SevenNet-l3i5 (machine-learned potential) predicts that Mg3ZnS4 in Pm-3m has a volume of the conventional unit cell of 141.2 Å³ and a number of atoms in the cell of 8.

DFT (r2SCAN) gives Cs4AgAuF in P21/m a unit cell volume (14 atoms) of 693.0 Å³.

HSEsol predicts that sulvanite-type Cu3NbSe4 has a cell volume V (8 atoms) of 179.4 Å³.

DFT (r2SCAN) gives MgGa2Te4 in I-4 a unit cell volume of 457.4 Å³ and a number of atoms in the cell of 14.

r2SCAN+rVV10 predicts that Ga2AlAsTe3 in Cm has a unit cell volume of 397.6 Å³, a number of formula units Z of 2 and a volume per atom of 28.40 Å³.

SevenNet-0 (machine-learned potential) gives Cs2SrSnGeSe4 in Cm a unit-cell volume of 644.1 Å³, a number of formula units Z of 2 and a volume per atom of 35.79 Å³.

r2SCAN+rVV10 gives Ru2HfGe in Fm-3m a volume of the unit cell of 238.1 Å³ and a number of atoms in the cell of 16.

BEEF-vdW predicts that Ni3Co in P63/mmc has a unit cell volume (8 atoms) of 88.51 Å³.

DFT-PBEsol predicts that Ca2ScTaO6 in P21/c has a volume of the conventional unit cell of 240.8 Å³ and a number of atoms in the cell of 20.

DFT (r2SCAN) gives Au2Zn in I4/mmm a unit cell volume (Z = 2) of 97.50 Å³.

r2SCAN+rVV10 predicts that Ba2GdCl7 in P21/c has a cell volume V (Z = 4) of 1109 Å³.

r2SCAN+rVV10 gives C10H14B2CdCl4N2O4 in P-1 a volume of the conventional unit cell of 402.6 Å³, a number of formula units Z of 1 and a volume per atom of 10.88 Å³.

DFT (r2SCAN) gives GaBP2 in R3m a unit cell volume (hexagonal axes) of 189.8 Å³ and a number of formula units Z of 3.

DFT-PBEsol predicts that AcInTe2 in P21/m has a unit cell volume of 260.2 Å³ and a number of formula units Z of 2.

AM05 gives Hf2ZrMoN2 in Amm2 a unit cell volume (Z = 2) of 172.6 Å³.

DFT (r2SCAN) predicts that PbNbNO2 in I4cm has a unit cell volume (20 atoms) of 281.4 Å³.

HSEsol gives Ta5WNb6 in Immm a volume of the conventional unit cell of 416.9 Å³ and a number of atoms in the cell of 24.

DFT (r2SCAN) gives CaGa2P2 in P63/mmc a unit cell volume of 209.4 Å³ and a number of atoms in the cell of 10.

WC predicts that HfTi2C3 in P3m1 has a cell volume (6 atoms) of 82.90 Å³.

DFT-PBE predicts that Nd3NiGaSe7 in P63 has a unit cell volume (24 atoms) of 599.0 Å³.

HSEsol predicts that S2O5 in P1 has a volume of the conventional unit cell (Z = 1) of 112.1 Å³.

DFT (r2SCAN) gives Fe2Ir in I4/mmm a unit-cell volume (Z = 2) of 77.70 Å³ and a volume per atom of 12.95 Å³.

MACE-MPA-0 (machine-learned potential) gives Ti7Si4 in R-3m a volume of the conventional unit cell (hexagonal axes, 33 atoms) of 515.1 Å³.

DFT (r2SCAN) gives IrCu15 in P-6m2 a unit-cell volume of 187.2 Å³, a number of formula units Z of 1 and a volume per atom of 11.70 Å³.

DFT-PBEsol predicts that TiMoCN in Pmm2 has a unit cell volume (Z = 1) of 39.88 Å³.

DFT (r2SCAN) gives Y3CuAl3Si2 in P-62m a unit-cell volume (Z = 1) of 172.4 Å³ and a volume per atom of 19.15 Å³.

DFT (LDA) gives La5Si3 in I4/mcm a unit cell volume (32 atoms) of 849.3 Å³.

DFT (r2SCAN) gives Rb2TeCl4Br2 in I4/mmm a conventional cell volume of 577.5 Å³ and a number of formula units Z of 2.

hybrid DFT (HSE06) predicts that KBaCl3 in P3m1 has a unit-cell volume of 159.4 Å³, a number of formula units Z of 1 and a volume per atom of 31.88 Å³.

MACE-MPA-0 (machine-learned potential) gives TaIr in Pmma a cell volume V of 193.8 Å³ and a number of atoms in the cell of 12.

DFT (r2SCAN) gives TiMoPd in P4/nmm a cell volume of 92.78 Å³, a number of atoms in the cell of 6 and a volume per atom of 15.46 Å³.

OFR2 gives B19 TiPd in Pmma a volume of the conventional unit cell (4 atoms) of 60.77 Å³ and a volume per atom of 15.19 Å³.